TiV12Mo6 in P-1 was studied in r²SCAN, where its hull distance equals 26 meV/atom, its E_coh equals 5.05 eV per atom, its electronic DOS g(EF) equals 1.05 per eV per atom, its unrenormalised electronic heat capacity coefficient equals 46.9 mJ/(mol K²) and its calculated density equals 7.63 g/cm³.
Al1 Fe1 Ni1 Ti1 in F-43m, no. 216 was studied in r²SCAN, where its hull distance equals 0.0 meV/atom, its E_coh equals 4.88 eV per atom, its electronic DOS g(EF) equals 0.41 per eV per atom, its unrenormalised electronic heat capacity coefficient equals 3.84 mJ/(mol K²) and its calculated density equals 6.29 g/cm³.
Within r2SCAN+rVV10, La6Bi2As3Te in C2/m is found to have a hull distance of 12 meV/atom, an E_coh of 5.19 eV per atom, an electronic DOS g(EF) of 0.23 per eV per atom, an unrenormalised electronic heat capacity coefficient of 6.6 mJ/(mol K²), a calculated density of 6.88 g/cm³ and a formation energy with SOC of -1.677 eV per atom.
Li1 Pa5 Se8 in I-4, no. 82 was studied in r²SCAN, where its hull distance equals 64 meV/atom, its E_coh equals 5.35 eV per atom, its electronic DOS g(EF) equals 0.50 per eV per atom, its unrenormalised electronic heat capacity coefficient equals 16.4 mJ/(mol K²), its calculated density equals 8.95 g/cm³ and its formation energy with SOC equals -1.502 eV per atom.
Within r²SCAN, Sr2PdAuAs2 in P-6m2 is found to have a hull distance of 0.0 meV/atom, an E_coh of 3.89 eV per atom, an electronic DOS g(EF) of 0.19 per eV per atom, an unrenormalised electronic heat capacity coefficient of 2.70 mJ/(mol K²), a calculated density of 7.17 g/cm³ and a formation energy with SOC of -1.080 eV per atom.
Within r²SCAN, Mo3 Nb2 W6 in C2/m, no. 12 is found to have a hull distance of 35 meV/atom, an E_coh of 7.09 eV per atom, an electronic DOS g(EF) of 0.45 per eV per atom, an unrenormalised electronic heat capacity coefficient of 11.6 mJ/(mol K²), a calculated density of 14.74 g/cm³ and a formation energy with SOC of -0.029 eV per atom.
Mg1 Mn4 S8 in R-3m, no. 166 was studied in r²SCAN, where its hull distance equals 32 meV/atom, its E_coh equals 3.88 eV per atom, its electronic DOS g(EF) equals 0.23 per eV per atom, its unrenormalised electronic heat capacity coefficient equals 6.9 mJ/(mol K²) and its calculated density equals 3.32 g/cm³.
La3Pt6Ga2 in Im-3m was studied in r²SCAN, where its hull distance equals 88 meV/atom, its E_coh equals 5.73 eV per atom, its electronic DOS g(EF) equals 0.51 per eV per atom, its unrenormalised electronic heat capacity coefficient equals 13.1 mJ/(mol K²), its calculated density equals 12.59 g/cm³ and its formation energy with SOC equals -1.015 eV per atom.
Co1 Rh1 W2 in P4/mmm, no. 123 was studied in r²SCAN, where its hull distance equals 95 meV/atom, its E_coh equals 6.53 eV per atom, its electronic DOS g(EF) equals 0.45 per eV per atom, its unrenormalised electronic heat capacity coefficient equals 4.28 mJ/(mol K²), its calculated density equals 15.76 g/cm³ and its formation energy with SOC equals 0.010 eV per atom.
Within r2SCAN+rVV10, Ag2 Se8 Sn3 in C2/m, no. 12 is found to have a hull distance of 92 meV/atom, an E_coh of 3.20 eV per atom, an electronic DOS g(EF) of 0.30 per eV per atom, an unrenormalised electronic heat capacity coefficient of 9.2 mJ/(mol K²), a calculated density of 6.00 g/cm³ and a formation energy with SOC of -0.245 eV per atom.
Ag2 Cu1 Sb1 in P4/mmm, no. 123 was studied in r²SCAN, where its hull distance equals 131 meV/atom, its E_coh equals 2.91 eV per atom, its electronic DOS g(EF) equals 0.27 per eV per atom, its unrenormalised electronic heat capacity coefficient equals 2.56 mJ/(mol K²), its calculated density equals 9.37 g/cm³ and its formation energy with SOC equals 0.133 eV per atom.
PuPd6Au in P4/mmm was studied in r²SCAN, where its hull distance equals 0.0 meV/atom, its E_coh equals 4.34 eV per atom, its electronic DOS g(EF) equals 0.35 per eV per atom, its unrenormalised electronic heat capacity coefficient equals 6.56 mJ/(mol K²), its calculated density equals 13.63 g/cm³ and its formation energy with SOC equals -0.412 eV per atom.